## zinc-blende NbN (F-43m)
GGA-PBE results
conventional cell volume (Z = 4): 108.3 Å³
volume per atom: 13.54 Å³

## zinc-blende InAs (F-43m)
GGA-PBE results
unit-cell volume (8 atoms): 239.6 Å³

## rhombohedral AlBiFe2O6 (R3)
RPBE results
unit-cell volume (hexagonal axes): 348.3 Å³
number of atoms in the cell: 30

## L12 Fe3Pt (Pm-3m)
r²SCAN results
volume of the unit cell (4 atoms): 52.56 Å³